First-principles data

Ho-Fe-Al compound Ho<sub>2</sub>Fe<sub>3</sub>Al [No. 166]; r2SCAN; volume of the unit cell (hexagonal axes, Z = 3): 306.4 Å³; volume per atom: 17.02 Å³
Co<sub>2</sub>GaGeSb [No. 156]; r2SCAN; volume of the unit cell (5 atoms): 74.60 Å³; volume per atom: 14.92 Å³
Li<sub>3</sub>AgCl<sub>4</sub> (lithium silver chloride) [No. 166]; PET-OMat-S (machine-learned potential); volume of the unit cell (hexagonal axes): 441.1 Å³; number of atoms in the cell: 24
Sn<sub>6</sub>Pb<sub>2</sub>SSe<sub>5</sub>Te<sub>2</sub> [No. 6]; PBEsol; volume of the unit cell (16 atoms): 435.6 Å³; volume per atom: 27.22 Å³
KTlSe<sub>2</sub> (potassium thallium selenide) [No. 140]; HSE06; volume of the unit cell: 479.7 Å³; number of formula units Z: 4; volume per atom: 29.98 Å³
ScZrV2As2 [I4mm]; HSE12s; volume of the unit cell (Z = 2): 195.0 Å³; volume per atom: 16.25 Å³
SmNiO3 [R-3]; HSE06; volume of the unit cell (hexagonal axes): 322.5 Å³; number of formula units Z: 6
KLiBeF4 [C2/c]; r²SCAN+rVV10; volume of the unit cell: 859.6 Å³; number of atoms in the cell: 56
fluorite-type AuAl<sub>2</sub>; r2SCAN; volume of the unit cell: 217.1 Å³; number of formula units Z: 4
Hg<sub>3</sub>SbI<sub>3</sub> [No. 6]; PBEsol; volume of the unit cell (7 atoms): 264.0 Å³
K<sub>2</sub>HSBr [No. 11]; HSE06; volume of the unit cell: 291.3 Å³; number of atoms in the cell: 10; volume per atom: 29.13 Å³
Na<sub>2</sub>HoWO<sub>4</sub>(PO<sub>4</sub>) [No. 73]; r2SCAN; volume of the unit cell (104 atoms): 1483 Å³
V2TiO5 [Cmcm]; HSE06; volume of the unit cell (Z = 4): 362.7 Å³
B<sub>6</sub>N<sub>5</sub>P [No. 187]; LDA; volume of the unit cell (Z = 1): 118.6 Å³
Sc3YIn2Ga3N9 [P31m]; MACE-MPA-0 (machine-learned potential); volume of the unit cell (18 atoms): 207.2 Å³
FeAlSb (iron aluminum antimonide) [No. 156]; r²SCAN+rVV10; volume of the unit cell: 386.5 Å³; number of formula units Z: 6